Calculated properties

We ran PBEsol+DMFT at 600 K with a fixed double counting on La12Ni6Ga in Im-3 and found that its magnetic-ion character at the poorer band edge in DMFT, set to 0 if gapless or if a wide band determines the gap is 0.00 % and its electronic heat capacity coefficient by DMFT is 61.0 mJ/(mol K²). When ordered Sr0.5Ca0.5Ag in P4/mmm is calculated with r2SCAN meta-GGA, the ΔE_hull is 45 meV per atom, the E_coh is 2.66 eV/atom, the density of states at the Fermi level is 0.77 per eV per atom, the unrenormalised electronic heat capacity coefficient is 3.62 mJ/(mol K²) and the volumetric mass density is 5.22 g/cm^3. When ScWRu2 in P4/mmm is calculated with r2SCAN meta-GGA, the ΔE_hull is 96 meV per atom, the E_coh is 6.42 eV/atom, the density of states at the Fermi level is 0.73 per eV per atom, the unrenormalised electronic heat capacity coefficient is 6.84 mJ/(mol K²), the volumetric mass density is 11.6 g/cm^3 and the DFT+SOC formation energy is -0.271 eV/atom. When YFeSc2O6 in Pna2_1 is calculated with PET-OMat, harmonic, at constant volume, on a structure that the potential relaxed and DFT didn't, the harmonic vibrational heat capacity at T = 298 K using a machine-learning force field (MLFF) is 196 J/(mol K). We ran r2SCAN+rVV10 on RhIrBi6 in P-1 and found that its ΔE_hull is 102 meV per atom, its E_coh is 3.60 eV/atom, its density of states at the Fermi level is 0.47 per eV per atom, its unrenormalised electronic heat capacity coefficient is 8.88 mJ/(mol K²), its volumetric mass density is 11.89 g/cm^3 and its DFT+SOC formation energy is 0.032 eV/atom. When Au2RhIn in P4/mmm is calculated with r2SCAN, quasi-harmonic to first order, at constant pressure, with the electrons' part, if any, the r2SCAN isobaric heat capacity at 300 K is 101.6 J/(mol K). We ran PET-OMAD-S (machine-learned potential) on cotunnite (lead chloride) (PbCl2) in Pnma and found that its softest optical mode frequency at q = 0 (negative if unstable) is 23.10 cm-1, its average linear thermal expansion coefficient at 300 K is 24.19 ppm/°C, its Grüneisen constant γ at 300 K is 1.167, its constant-pressure heat capacity at 300 K is 74.55 J/(mol K) and its third-law entropy at 298.15 K is 136.08 J/(mol K). Experimentally, PbCl2 (Pnma) has a linear thermal expansion coefficient of 31 10⁻⁶/K (293 to 393 K), a heat capacity of 77.8 J/(mol K) (C23, 298 K) and a standard entropy of 32.5 cal/(mol K) (single crystal, 298 K, emf cell measurements). We ran r2SCAN meta-GGA on Mg6ZnIn2 in P-62m and found that its ΔE_hull is 7 meV per atom, its E_coh is 1.95 eV/atom, its density of states at the Fermi level is 0.40 per eV per atom, its unrenormalised electronic heat capacity coefficient is 8.46 mJ/(mol K²) and its volumetric mass density is 3.80 g/cm^3.